First-principles data

Compound; Symmetry; Theory; Lowest optical phonon frequency at Γ (imaginary shown as negative) [cm-1]; Phonon-induced electrical resistivity parallel to the basal plane at 300 K [micro-ohm cm]; Phonon contribution to the c-axis resistivity at 300 K [micro-ohm cm]; Electron-phonon coupling parameter; Electron mean free path (EMFP) at 300 K [nm]
Pd₂Au₂Al intermetallic; No. 139; PBEsol; 70.83; 5.991; 6.428; 0.228; 20.73